First-principles data

Au(110) with a LaScO3(001) overlayer / r2SCAN+rVV10 (remark: an idealized interface; this method failed its lab check) / inverse interface capacitance with frozen ions 1.6 m²/F / added equivalent oxide thickness with frozen ions 0.6 Å
IrO8Sc2Y (Cmmm, orthorhombic) / r2SCAN / mean Bader basin volume (Y) 12.4 Å³ / mean Bader basin volume (Sc) 8.6 Å³ / mean Bader basin volume (Ir) 10.1 Å³ / mean Bader basin volume (O) 13.8 Å³